Computed values

rhombohedral ErKO2 [#166], N dopant on an O site (N_{O}) / r2SCAN with HSE06 band edges (remark: 4f levels left out) / ε(0/-) − Ev: 2.47 eV / Ec − ε(0/-): 3.17 eV
Ga3AlO6 [R-3], Si on Ga's site, site 6c at 0 0 0.07 / DD-RSH-CAM / ε(+/0) − Ev: 6.74 eV / Ec − ε(+/0): 0.02 eV
Ga3AlN4 [P-43m], N vacancy / hybrid DFT (HSE06) / ε(0/-) − Ev: 3.57 eV / Ec − ε(0/-): 0.06 eV
β-Tl2TeO3, F dopant on an O site (F_{O}), 4e Wyckoff site, (x, y, z) = (0.11, 0.7, 0.34) / hybrid DFT (HSE06) / ε(+/-) − Ev: 2.36 eV / Ec − ε(+/-): 0.73 eV
HfO2 [Pca21], Li on Hf's site / hybrid DFT (HSE06) (remark: further charges may be stable) / ε(2+/+) − Ev: 0.36 eV / Ec − ε(2+/+): 5.72 eV / ε(+/0) − Ev: 1.00 eV / Ec − ε(+/0): 5.09 eV / ε(0/-) − Ev: 1.02 eV / Ec − ε(0/-): 5.07 eV
orthorhombic GaLa3O6 [#36], Dy dopant on a La site (Dy_{La}), site multiplicity 8, Wyckoff letter b, coordinates 0.19, 0.39, 0.04 / hybrid DFT (HSE06) (remark: 4f levels left out) / ε(2+/0) − Ev: 0.88 eV / Ec − ε(2+/0): 4.60 eV
monoclinic Bi2CaO4 [#12], Pb dopant on a Bi site (Pb_{Bi}) / hybrid DFT (HSE06) (remark: further charges may be stable) / ε(+/-) − Ev: 0.97 eV / Ec − ε(+/-): 1.94 eV
corundum-type Nb2Mg4O9, Cl dopant on an O site (Cl_{O}), 12g (0.03, 0.35, 0.92) / r2SCAN with HSE06 band edges / ε(+/0) − Ev: 4.19 eV / ε(0/-) − Ev: 4.55 eV
tetragonal InO [#139], O vacancy (V_{O}) / DD-RSH-CAM / ε(2+/+) − Ev: 1.80 eV / Ec − ε(2+/+): 0.54 eV / ε(+/0) − Ev: 1.83 eV / Ec − ε(+/0): 0.51 eV
tetragonal InCd2AgSe4 [#121], Ag vacancy (V_{Ag}) / hybrid DFT (HSE06) / ε(0/-) − Ev: 0.07 eV / Ec − ε(0/-): 1.13 eV
monoclinic BiIr2Ti2As [#6], As vacancy (V_{As}), site multiplicity 1, Wyckoff letter b, coordinates 0.62, 0.5, 0.39 / hybrid DFT (HSE06) (remark: further charges may be stable) / ε(2-/3-) − Ev: 1.00 eV / Ec − ε(2-/3-): 0.24 eV
orthorhombic HfLiRbS3 [#63], Co dopant on a Hf site (Co_{Hf}) / r2SCAN with HSE06 band edges / ε(2+/+) − Ev: 0.38 eV / Ec − ε(2+/+): 2.13 eV / ε(+/0) − Ev: 0.60 eV / Ec − ε(+/0): 1.92 eV / ε(0/-) − Ev: 0.72 eV / Ec − ε(0/-): 1.80 eV
monoclinic ZrO2 [#14], defect pair of a Ta dopant on a Zr site and a N dopant on an O site (Ta_{Zr}–N_{O}) / hybrid DFT (HSE06) (remark: N_O–Ta_Zr(+8) may not be converged; N_O–Ta_Zr(+6) may not be converged) / ε(8+/6+) − Ev: 0.27 eV / Ec − ε(8+/6+): 4.93 eV
monoclinic NbLi3O4 [#13], O vacancy (V_{O}), 4g (0.26, 0.14, 0.02) / hybrid DFT (HSE06) / ε(2+/+) − Ev: 3.85 eV / Ec − ε(2+/+): 1.63 eV
andalusite (Al2SiO5), interstitial Al (Al_{i}) / hybrid DFT (HSE06) (remark: further charges may be stable) / ε(3+/2+) − Ev: 2.32 eV / Ec − ε(3+/2+): 4.51 eV / ε(2+/+) − Ev: 3.37 eV / Ec − ε(2+/+): 3.45 eV
tetragonal InMg2AgSe4 [#121], Al dopant on a Mg site (Al_{Mg}) / DD-RSH-CAM / ε(+/0) − Ev: 2.85 eV / Ec − ε(+/0): 0.04 eV
orthorhombic Bi2Se2S [#62], interstitial Se (Se_{i}) / hybrid DFT (HSE06) / ε(2+/0) − Ev: 0.65 eV / Ec − ε(2+/0): 0.88 eV / ε(0/2-) − Ev: 1.51 eV / Ec − ε(0/2-): 0.02 eV
orthorhombic PbUO8Se2 [#26], Cl dopant on an O site (Cl_{O}), 4c position, (x, y, z) = (0.35, 0.35, 0.61) / hybrid DFT (HSE06) / ε(+/0) − Ev: 2.73 eV / Ec − ε(+/0): 0.82 eV / ε(0/-) − Ev: 3.17 eV / Ec − ε(0/-): 0.38 eV
BiRhSe [P213], N on Se's site / r2SCAN with HSE06 band edges / ε(+/0) − Ev: 0.38 eV / Ec − ε(+/0): 0.33 eV / ε(0/-) − Ev: 0.53 eV / Ec − ε(0/-): 0.18 eV
orthorhombic Li2GeO3 [#36], C dopant on an O site (C_{O}), 4a (0, 0.37, 0.86) / hybrid DFT (HSE06) (remark: further charges may be stable) / ε(-/2-) − Ev: 4.92 eV / Ec − ε(-/2-): 0.75 eV
La3BO3N2 [Pnma], C on N's site, site 4c at 0.24 0.25 0.3 / r2SCAN with HSE06 band edges / ε(2+/+) − Ev: 0.71 eV / Ec − ε(2+/+): 1.44 eV / ε(+/0) − Ev: 0.94 eV / Ec − ε(+/0): 1.21 eV / ε(0/-) − Ev: 1.55 eV / Ec − ε(0/-): 0.59 eV
orthorhombic TiSrO3 [#74], interstitial Sr (Sr_{i}) / hybrid DFT (HSE06) (remark: By its imaginary polar vibration the perfect crystal would distort at 0 K, and these numbers are for the undistorted form) / ε(2+/+) − Ev: 3.38 eV / Ec − ε(2+/+): 0.00 eV / ε(+/0) − Ev: 3.38 eV / Ec − ε(+/0): 0.00 eV
wurtzite AlN [P63mc], Ga on Al's site next to O on N's site / DFT (r2SCAN) / ε(+/-) − Ev: 3.98 eV
orthorhombic InBa2SbSe5 [#36], F dopant on a Se site (F_{Se}), 4a (0, 0.28, 0.03) / hybrid DFT (HSE06) (remark: further charges may be stable; By its imaginary polar vibration the perfect crystal would distort at 0 K, and these numbers are for the undistorted form) / ε(+/-) − Ev: 1.41 eV / Ec − ε(+/-): 0.07 eV
alpha-Bi2O5Se, Li interstitial (Li_{i}) / r2SCAN+rVV10 with HSE06 band edges (remark: further charges may be stable) / ε(+/0) − Ev: 3.18 eV / Ec − ε(+/0): 0.88 eV
rhombohedral Ba6SrZrB6O18 [#148], O vacancy (V_{O}), 18f site, fractional coordinates 0.01, 0.26, 0.2 / hybrid DFT (HSE06) / ε(2+/0) − Ev: 3.81 eV / Ec − ε(2+/0): 2.07 eV / ε(0/-) − Ev: 5.36 eV / Ec − ε(0/-): 0.51 eV
a-La2Hf2O7, Nb dopant on a Hf site (Nb_{Hf}), site-averaged / DFT (r2SCAN) (remark: the same calculation in HSE06 failed its lab check; a learned potential made the glass) / ε(+/0) − Ev: 3.21 eV / ε(0/-) − Ev: 3.72 eV
MgO, Ti dopant on a Mg site (Ti_{Mg}) / hybrid DFT (HSE06) / ε(2+/+) − Ev: 3.08 eV / Ec − ε(2+/+): 3.46 eV / ε(+/0) − Ev: 4.95 eV / Ec − ε(+/0): 1.59 eV
monoclinic W2InAgO8 [#13], In-on-W antisite (In_{W}) / r2SCAN with HSE06 band edges (remark: further charges may be stable) / ε(-/2-) − Ev: 1.34 eV / Ec − ε(-/2-): 2.18 eV / ε(2-/3-) − Ev: 2.66 eV / Ec − ε(2-/3-): 0.86 eV
RbNbO3 [P4mm], Nb vacancy / r2SCAN with HSE06 band edges / ε(+/0) − Ev: 0.33 eV / Ec − ε(+/0): 2.73 eV / ε(0/-) − Ev: 1.18 eV / Ec − ε(0/-): 1.88 eV / ε(-/2-) − Ev: 1.33 eV / Ec − ε(-/2-): 1.73 eV
monoclinic AgSbS2 [#15], interstitial S (S_{i}) / hybrid DFT (HSE06) (remark: further charges may be stable) / ε(2+/0) − Ev: 0.24 eV / Ec − ε(2+/0): 1.88 eV / ε(0/2-) − Ev: 1.60 eV / Ec − ε(0/2-): 0.52 eV
monoclinic ZrPO4F [#15], interstitial Zr (Zr_{i}) / hybrid DFT (HSE06) (remark: further charges may be stable) / ε(+/0) − Ev: 5.78 eV